r²SCAN gives Ca2Pt3Cu (R-3m) a unit-cell edge length a of 5.477 angstrom, a unit-cell parameter c of 12.49 angstrom, a volumetric mass density of 11.19 g/cm³, an average nearest-neighbour interatomic distance of 2.756 angstrom and an average nearest-neighbor distance around Ca (CN = 16) of 3.173 angstrom.

r²SCAN gives a Cr₂NbC₂(011) slab (Cmcm, no. 63) an electron work function of 4.15 eV.

r²SCAN gives ordered LiBr₀.₅Cl₀.₅ (P3m1, no. 156) an in-plane electron effective mass m*ab of 0.49 m0 and an electron effective mass along the c axis of 0.46 m0.

GGA-PBEsol gives ZnAg₂Ti (I4/mmm, no. 139) a lowest optical phonon frequency at Γ (imaginary shown as negative) of 119.6 1/cm, an electron-phonon coupling parameter of 0.308 and a mean free path of electrons at 300 K of 5.852 nm.

r²SCAN predicts that GaRu₃Y₃ (Cmcm, no. 63) has a Ga 4p PDOS per atom integrated over occupied states of 2.2 and a mean energy of the filled gallium 4p states measured from the Fermi level of -2.76 eV.

r2SCAN with HSE06 band edges predicts that TiNi2Ga on N-terminated diamond(110) (remark: this method failed its lab check) has an electron Schottky barrier of 2.49 eV and a hole Schottky barrier of 2.81 eV.

r2SCAN+U gives TiNaF₄ (Pbcn, no. 60) a Neel temperature of 9.6 K, a mean-field critical temperature of 22 K, a Weiss temperature of -21 K, a width of the magnon spectrum of 11 meV, a maximum magnon propagation speed of 5.0 km/s and a minimum spin-wave velocity of 0.10 km/s.

r2SCAN+rVV10 with HSE06 band edges gives the point defect V_{S} in GaYS₃ (Ama2, no. 40) (site 4b at 0.25 0.07 0.71, in the growth that favours it most) a ΔHf (EF = E_VBM + Eg/2) of 1.69 eV.

r2SCAN+rVV10 predicts that TiSeS (R3m, no. 160) has a position of the reflectivity dip of 470 nm and a reflectivity at the dip wavelength of 24 %.

HSE predicts that the point defect Ag_{Mg} (next to 8 Mg and 6 Zn) in Zn₃Mg₄ (R3̄, no. 148) (1 in 16) has a N(E) within ~0.4 eV of EF of 0.262 states/eV per atom.

r²SCAN predicts that the 121Sb Mössbauer effect in InCo₂Ta₂Sb (I4̄2d, no. 122) has a δIS (Sb, rel. to InSb) of 3.41 mm/s, a Sb quadrupole interaction eQV_zz of -0.65 mm/s, an electric field gradient (EFG) Vzz at antimony nuclei of 1.49 ×10²¹ V/m² and an EFG asymmetry (Sb) of 0.00.

r²SCAN gives the (112) surface of Ge5Si3O16 (C2) an E_surf of 1.04 J/m^2.